First-principles data

pyrochlore Ru2Bi2O7, (110) slab by DFT-r2SCAN -> specific surface energy 1.0 J m-2
Ca2Ag2In (space group Immm) by DFT-r2SCAN -> indium electric field gradient (V_zz) 2.90 ×10²¹ V/m², η of the EFG at In 0.49, In quadrupolar coupling magnitude 54.2 MHz, highest pure quadrupole resonance frequency of indium 8.85 MHz